Calculated properties

Y4Rh7Si6 (space group Im-3m) was studied in r²SCAN, where its calculated energy gap equals 0.00 eV.